DFT results

We ran r2SCAN on Ca2Pd3PtSb4 [P-4m2] and found that its ε″ (interband, 0.5 eV) is 89, its ε″ (interband, 0.75 eV) is 50, its ε″ (interband, 1 eV) is 30, its ε″ (interband, 1.25 eV) is 24, its ε″ (interband, 1.5 eV) is 15 and its ε″ (interband, 2 eV) is 7.3.
When a Ho dopant on a Sr site in strontium molybdate [P21/c] is calculated with r2SCAN with HSE06 band edges (remark: 4f levels left out), the transition level ε(0/1+) measured from the VBM is 4.77 eV, the transition level ε(0/1+) measured down from the CBM is 0.97 eV, the transition level ε(1-/0) measured from the VBM is 5.60 eV and the transition level ε(1-/0) measured down from the CBM is 0.14 eV.
We ran r2SCAN on Y2CoAl3 [Cm] and found that its crystal density is 4.449 g/cm3, its mean distance to the closest neighbouring atom is 2.640 Å, its lattice parameter along the a axis is 10.33 Å, its cell length b is 4.295 Å, its c-axis lattice parameter is 7.090 Å and its β angle of the conventional unit cell is 131.1 °.
We ran r2SCAN+rVV10 on K2Zr7Cl18 [P-1] and found that its effective mass of electrons at an angle of 13° to the normal of the (100) plane is 2.4 m₀, its electron m* at 21° relative to [01−1] is 6.7 m₀ and its electron m* at 14° relative to [011] is 16 m₀.
When Tl2TcCl6 [Fm-3m] is calculated with r2SCAN+rVV10, the largest magnetic moment from the spin density integrated over an atomic sphere is 2.02 μB.
When KMgCuSe2 [P2/c] is calculated with DSH, the theoretical VBM–CBM gap is 4.18 eV.
We ran r2SCAN+SOC on V12CrAl3 [Pmmm] and found that its magnetocrystalline anisotropy coefficient is 0.0098 MJ/m³, its E_MAE is 0.0044 meV per magnetic atom, its anisotropy field Ba is 0.11 T, its magnetic hardness parameter √(K/(μ₀M_s²)) is 0.51, its upper limit of the energy product is 10 kJ/m³ and its spin magnetization is 0.22 T.
We ran r2SCAN+rVV10 on Al29Mg10Hf2.5O58.5 glass (remark: a learned potential made the glass; this method failed its lab check; its conductivities tend to be low) and found that its Allen-Feldman thermal conductivity at 600 K is 1.68 W/m-K.
We ran r2SCAN on NiMnO2 [P3m1] and found that its theoretical lowest direct bandgap is 1.53 eV.
We ran r2SCAN+SOC on C10H11NTe [P-1] and found that its spin-splitting energy ΔE (VB) is 0.00 meV, its linear-in-k valence-band spin-splitting parameter is 0.00 eV Å, its conduction-band spin splitting is 0.00 meV and its linear spin-splitting coefficient of the conduction band is 0.00 eV Å.
When TmCu3S3 [R-3] is calculated with r2SCAN shifted to the HSE06 gap, the index of refraction at 589 nm for light polarized perpendicular to the c-axis is 3.01 and the RI at 589 nm (along c) is 3.19.
We ran HSE06 on interstitial H in Al4(P2S6)3 [C2] and found that its transition level ε(1-/1+) measured from the VBM is 1.89 eV and its transition level ε(1-/1+) measured down from the CBM is 1.32 eV.
When MnF4 [I41/a] (at 600 K) is calculated with r2SCAN+U, the median free path ℓ of the phonons that carry heat is 10 nm, the median vg (heat carriers) is 2.2 km s⁻¹ and the median relaxation time τ of the heat carriers is 4.5 ps.
When SiTe [Cmc21] is calculated with r2SCAN+SOC (remark: The undoped crystal's own electrons and holes change the coefficient by 10 μV/K or more up to 10¹⁸ per cm³ at 600 K and up to 10¹⁹ at 900 K, and the second set's often at heavier doping and lower temperature too. Those values, of which some even have their sign reversed, hang on the gap, and on giving electrons and holes the same relaxation time. r2SCAN usually makes a gap too narrow. HSE06 gives these bands a gap of 0.91 eV), the intrinsic Seebeck coefficient along the c axis at 300 K is -239 uV/K, the intrinsic Seebeck coefficient along the c axis at 600 K is -160 uV/K and the intrinsic Seebeck coefficient along the c axis at 900 K is -121 uV/K.
When cesium magnesium bromide(21-30) surface [P63/mmc] (half a layer of Br termination above Br (out of CsBr), Cs (out of CsBr), half a layer of Br and 2 Mg, from the bulk band edges) is calculated with r2SCAN+rVV10, the surface electron affinity χ is 1.81 eV.
When P4/mmm TiAlN2(001) [rock salt (100)] on P63/m Si3N4(10-10) is calculated with r2SCAN+rVV10 with HSE06 band edges (remark: this method failed a lab check: a barrier's change between two metals on one substrate), the barrier height ΦBn is 2.17 eV and the barrier height ΦBp is 3.62 eV.
We ran r2SCAN on SrRhCu2 [R3m] and found that its R at λ = 450 nm is 51 %, its R at λ = 550 nm is 51 %, its R at λ = 633 nm is 48 % and its R at λ = 650 nm is 47 %.
We ran r2SCAN+rVV10 on Rb2PtI2Br4 [I4/mmm] and found that its effective mass of electrons is 0.42 m₀.
When ordered Sr0.5Ca1.5Ge3 [Pm] is calculated with HSE06, the average DOS within approximately ±0.2 eV of the Fermi level is 0.130 states/eV per atom.
We ran r2SCAN+SOC on Ni14ZnGa [Amm2] and found that its magnetocrystalline anisotropy coefficient is 0.25 MJ/m³, its magnetic hardness parameter √(K/(μ₀M_s²)) is 0.99, its upper limit of the energy product is 65 kJ/m³ and its spin magnetization is 0.57 T.
We ran HSEsol on NbV4W5(110) surface [P4/mmm] (film 8.7 angstroms in thickness) (remark: doubtful: it includes the strain energy of another functional's geometry) and found that its E_surf is 3.36 J m⁻².
When Rb3RuO3 [Cmcm] is calculated with r2SCAN, the mean atoms-in-molecules (AIM) basin volume for Rb is 26.6 Å^3, the mean atoms-in-molecules (AIM) basin volume for Ru is 23.6 Å^3 and the mean atoms-in-molecules (AIM) basin volume for O is 17.8 Å^3.
We ran r2SCAN+rVV10 on P63/mmc SrCuAs(10-10) on P42/mnm MnO2(100) and found that its work of separation (WoS) is 1.90 J m⁻², its minimum distance across the interface d_min is 1.78 Å and its interfacial dipole shift is -3.49 eV.
When Cd on Zn's site in Cd4ZnS5 [R3m] (in the growth that favours it most) is calculated with r2SCAN with HSE06 band edges (remark: Its formation energy is below zero at every Fermi level, so either the crystal takes up this defect in bulk, or a competing phase that would limit it isn't listed), the defect formation energy ΔHD,q (q = +2, EF = EV) is 0.32 eV and the defect formation energy ΔHD,q (q = 0, EF = EV) is -0.29 eV.